Computed values

Compound & Space group & Theory & Result \\
\hline
hafnium copper germanide Hf$_{2}$CuGe$_{2}$ & C2/m, No. 12 & r2SCAN & unit cell volume 334.0 Å³; number of formula units Z 4 \\
uranium nickel carbide UNiC$_{2}$ & P4/nmm, No. 129 & r2SCAN & unit cell volume 89.92 Å³; number of formula units Z 2 \\
platinum zinc selenide Pt$_{2}$ZnSe$_{3}$ & P$\bar{3}$m1, No. 164 & PET-OMat-S (machine-learned potential) & unit cell volume (Z = 2) 241.9 Å³; volume per atom 20.16 Å³ \\
Pb5SnS6 & P4/mmm & PBEsol & unit cell volume (Z = 1) 304.2 Å³ \\
NaLiAl2Te4 & Pc & HSE06 & unit cell volume 519.2 Å³; number of formula units Z 2; volume per atom 32.45 Å³ \\
CuGeAsTe & R3m, No. 160 & PBEsol & unit cell volume (hexagonal axes, Z = 3) 290.3 Å³; volume per atom 24.19 Å³ \\
rubidium tin oxide Rb$_{4}$SnO$_{4}$ & P$\bar{1}$, No. 2 & r2SCAN & unit cell volume 406.4 Å³; number of formula units Z 2 \\
Zr$_{9}$C$_{2}$N$_{4}$ & P$\bar{3}$c1, No. 165 & r2SCAN & unit cell volume (Z = 2) 443.4 Å³; volume per atom 14.78 Å³ \\
wurtzite AlN & P63mc & WC & unit cell volume (4 atoms) 42.15 Å³; volume per atom 10.54 Å³ \\
lead tin bromide PbSnBr$_{4}$ & R$\bar{3}$m, No. 166 & r2SCAN+rVV10 & unit cell volume (hexagonal axes, 18 atoms) 617.2 Å³ \\
GdAG (gadolinium aluminum garnet) & - & BEEF-vdW & unit cell volume 1837 Å³; number of atoms in the cell 160 \\
titanium dioxide-II & Pbcn, No. 60 & PBEsol & unit cell volume 121.7 Å³; number of atoms in the cell 12 \\